DFT results

According to DFT-r2SCAN, the Y 3d core level of Y3Rh4Ge13 (space group Pm-3n) (reference: yttrium, in space group 194) has a core-level binding energy referenced to the Fermi level of 156.44 eV, a core-level shift (CLS) of 0.64 eV, an initial-state component of the XPS chemical shift of 0.32 eV and a final-state part of the XPS binding energy shift of 0.32 eV.